Compound	Space group	Functional	Result
calcium magnesium silicide (CaMgSi)	Pnma, orthorhombic	DFT (r2SCAN)	volume of the unit cell (Z = 4) 273.6 Å³
Hf-Pt-Au compound Hf₄Pt₃Au	Pm, monoclinic	BEEF-vdW	volume of the unit cell 154.6 Å³; number of formula units Z 1
cesium rubidium lithium bromide (CsRbLi₂Br₄)	Amm2, orthorhombic	DFT-PBEsol	volume of the unit cell 511.6 Å³; number of atoms in the cell 16; volume per atom 31.98 Å³
YPtIn4	Cmcm	DFT (r2SCAN)	volume of the unit cell 553.0 Å³; number of formula units Z 4
Mn2CrGeS6	R3	DFT (r2SCAN)	volume of the unit cell (hexagonal axes, Z = 3) 540.6 Å³
cobalt copper tungsten phosphide (CoCuW₂P₄)	P3̄m1, trigonal	rev-vdW-DF2	volume of the unit cell (8 atoms) 110.5 Å³
calcium titanium oxide (Ca₂Ti₃O₈)	C2/m, monoclinic	r2SCAN+rVV10	volume of the unit cell (26 atoms) 316.9 Å³
cubic spinel In₅AgS₈	F4̄3m, cubic	DFT (r2SCAN)	volume of the unit cell 1289 Å³; number of formula units Z 4